First-principles data

Tl<sub>2</sub>WO<sub>4</sub> (#164) / r2SCAN meta-GGA / total magnetic moment 0.00 μB/formula unit
Ni<sub>6</sub>Ru<sub>2</sub>Al<sub>7</sub>Si<sub>2</sub> (#162) / r2SCAN meta-GGA / magnetic moment 0.00 μB per formula unit
eta-Ti<sub>4</sub>Cu<sub>2</sub>O / r2SCAN meta-GGA / net moment 2.23 μB/formula unit
Fe<sub>2</sub>VO<sub>5</sub> (#2) / r2SCAN+U / total spin moment 0.00 μB per formula unit
Fe<sub>5</sub>CoRh<sub>2</sub> (#123) / vdW-DF2 (remark: another spin order may be lower) / net magnetic moment 17.26 μB per formula unit
CsH (#221) / r2SCAN+rVV10 / magnetic moment 0.00 μB/formula unit
La5Fe2Co17 (R-3m) / DFT (PBE) (remark: another spin order may be lower) / total magnetic moment 25.2 μB/formula unit
MgFe<sub>2</sub>O<sub>3</sub> (#71) / r2SCAN meta-GGA (remark: another spin order may be lower) / total magnetic moment per formula unit 8.00 μB
Sc<sub>8</sub>Te<sub>3</sub> (#12) / r2SCAN meta-GGA / total spin moment per formula unit 0.17 μB
Fe<sub>2</sub>Co<sub>3</sub>Ni (#12) / WC (remark: another spin order may be lower) / total magnetic moment 10.61 μB/formula unit
TlFeGeO<sub>4</sub> (#198) / PBE+U / total spin moment 0.00 μB per formula unit
Zr<sub>3</sub>MoN<sub>6</sub> (#33) / r2SCAN meta-GGA / net magnetic moment 0.00 μB per formula unit
AcAs (#225) / r2SCAN+rVV10 / total spin moment 0.00 μB per formula unit
AgSnF<sub>5</sub>·H<sub>2</sub>O (#7) / r2SCAN meta-GGA / net moment per formula unit 0.00 μB
MnFe<sub>2</sub>Al<sub>3</sub> (#123) / r2SCAN meta-GGA (remark: doubtful: it relaxed to a cell whose proportions differ from the given one's by over 8%) / net magnetic moment per f.u. 7.51 μ_B
AcIr<sub>3</sub>B<sub>2</sub> (#12) / r2SCAN meta-GGA / total spin moment per formula unit 0.00 μB
MoAgAsS (#186) / r2SCAN+rVV10 / total spin moment 0.00 μB/formula unit
CuSnO2 (C2/m) / rMS-RPBEl / magnetic moment per formula unit 0.00 μB
Y<sub>3</sub>SiTe<sub>2</sub> (#71) / r2SCAN+rVV10 / magnetic moment per formula unit 0.00 μB
Pb<sub>3</sub>O<sub>2</sub>(OH)Cl (#26) / r2SCAN+rVV10 / magnetic moment 0.00 μB/formula unit
α-MnMoO<sub>4</sub> (#12) / revTPSS (remark: in its own antiferromagnetic order) / net moment per formula unit 0.00 μB
MgZn4VO6 (C2/m) / r2SCAN+U (remark: the magnetic order is undecided) / net magnetic moment 0.00 μB/formula unit
AlSbO<sub>4</sub> (#109) / HSE06 hybrid DFT / magnetic moment 0.00 μB/formula unit
LiCr<sub>3</sub>O<sub>8</sub> (#12) / r2SCAN+U / total magnetic moment 0.00 μB per formula unit
Co<sub>6</sub>Pd<sub>3</sub>PtNi<sub>6</sub> (#42) / DFT (PBEsol) (remark: another spin order may be lower) / magnetic moment 16.47 μB per formula unit
PtNiCo2 (P4mm) / r2SCAN meta-GGA (remark: another spin order may be lower) / magnetic moment per formula unit 4.86 μB
LaAg(CO<sub>3</sub>)<sub>2</sub> (#26) / HSE06 hybrid DFT / total magnetic moment 0.00 μB per formula unit
In2W2O5 (P-1) / r2SCAN meta-GGA / magnetic moment 0.00 μB/formula unit
TiCo2Ge (I4/mmm) / r2SCAN meta-GGA (remark: another spin order may be lower) / M<sub>tot</sub> 2.0 μB per formula unit
AuCoP (#216) / HSE12s (remark: another spin order may be lower) / net moment 2.02 μB/formula unit
YCuMn<sub>2</sub>O<sub>6</sub> (#31) / r2SCAN meta-GGA / total spin moment 6.0 μB per formula unit
Ca<sub>2</sub>LaAl<sub>3</sub>Si<sub>3</sub> (#189) / r2SCAN meta-GGA / net moment per formula unit 0.00 μB